compound & space group & method & calculated band gap [eV] \\
\hline
BaMg(O2)2 & I41/amd & HSE06 & 3.8 \\